Simulation summary

r2SCAN predicts that PrRh₂P₂ in P4/nmm, tetragonal has a cell volume (10 atoms) of 166.6 Å³. r²SCAN+rVV10 predicts that CrS (chromium monosulfide) in P6₃/mmc, hexagonal (remark: not the ground state) has a cell volume (4 atoms) of 65.67 Å³ and a volume per atom of 16.42 Å³. HSEsol predicts that chalcopyrite silver gallium telluride has a cell volume (Z = 4) of 475.4 Å³. r²SCAN+rVV10 predicts that Cu₃AlP₂ in P3m1, trigonal has a cell volume of 1196 Å³, a number of atoms in the cell of 78 and a volume per atom of 15.33 Å³. r2SCAN gives Ba₆InN₂ in P-6m2, hexagonal a cell volume of 366.8 Å³, a number of formula units Z of 1 and a volume per atom of 40.75 Å³. PBEsol gives NaAgYInI6 in R3 a cell volume (hexagonal axes) of 1137 Å³ and a number of formula units Z of 3. optPBE-vdW gives MgHfCu4 in F-43m a cell volume (24 atoms) of 352.3 Å³. PET-OMAD-S (machine-learned potential) gives Pt₂CuAl in P4/mmm, tetragonal a cell volume (Z = 1) of 54.38 Å³. r2SCAN predicts that CdSr2Ca2O5 in Cm has a cell volume (Z = 2) of 300.9 Å³. LDA gives Al₃GaP₃As in Cm, monoclinic a cell volume of 330.1 Å³ and a number of formula units Z of 2. optB86b-vdW gives TaNbC2 in R3m a cell volume (hexagonal axes, 12 atoms) of 136.4 Å³. r2SCAN gives HfRhPt in Imm2 a cell volume of 99.21 Å³ and a number of atoms in the cell of 6. r2SCAN predicts that Zn₂SnPbSb₄ in I-4, tetragonal has a cell volume of 516.4 Å³ and a number of atoms in the cell of 16. r²SCAN+rVV10 predicts that stannite Cu2ZnSiTe4 in I-42m has a cell volume of 418.9 Å³ and a number of formula units Z of 2. PBEsol predicts that Pb₃S₂Se in P-3m1, trigonal has a cell volume (Z = 1) of 159.4 Å³. optB88-vdW gives AuSn₂In in I-4m2, tetragonal a cell volume of 198.5 Å³ and a number of formula units Z of 2. r²SCAN+rVV10 gives ScAs₃Se₆ in P-6, hexagonal a cell volume of 595.4 Å³, a number of atoms in the cell of 20 and a volume per atom of 29.77 Å³. r²SCAN-L gives L12 Cu₃Ag in Pm-3m, cubic a cell volume (4 atoms) of 53.10 Å³ and a volume per atom of 13.27 Å³. r2SCAN predicts that MoRuRhPt in Pmmm, orthorhombic has a cell volume of 57.42 Å³ and a number of formula units Z of 1. vdW-DF2 gives HfZn₂Si in P4/mmm, tetragonal a cell volume of 69.30 Å³ and a number of atoms in the cell of 4. r²SCAN+U+rVV10 predicts that CuPd₂Br₆ in C2/c, monoclinic has a cell volume of 938.2 Å³ and a number of atoms in the cell of 36. r2SCAN gives NaNbSe₂ in P-6m2, hexagonal a cell volume of 82.28 Å³ and a number of formula units Z of 1. optPBE-vdW gives Mg₂CdZnO₄ in P-4m2, tetragonal a cell volume of 106.8 Å³ and a number of formula units Z of 1. r²SCAN+D3(BJ) predicts that Ga4PAs3 in Pmm2 has a cell volume of 174.2 Å³, a number of atoms in the cell of 8 and a volume per atom of 21.78 Å³. HISS predicts that GeTe₂ (germanium ditelluride) in P-3m1, trigonal has a cell volume (3 atoms) of 80.30 Å³. PET-MAD-S 1.6 (machine-learned potential) gives Rb₂AuBr₃Cl in Amm2, orthorhombic a cell volume of 506.9 Å³ and a number of formula units Z of 2. GFN1-xTB (tight binding) predicts that cubic boron arsenide in F-43m, cubic has a cell volume (8 atoms) of 104.4 Å³. optB88-vdW predicts that Al2PSb in P4/mmm has a cell volume (4 atoms) of 84.90 Å³. r2SCAN gives HfZrTi2O8 in P2 a cell volume (12 atoms) of 135.5 Å³. PBEsol gives PtSe2 in Pa-3 a cell volume (Z = 4) of 231.5 Å³. LDA predicts that Ga₄AlAs₄N in P1, triclinic has a cell volume of 193.3 Å³, a number of formula units Z of 1 and a volume per atom of 19.33 Å³. HSE06 gives Ta₂RuNi in P4/mmm, tetragonal a cell volume of 59.32 Å³ and a number of atoms in the cell of 4.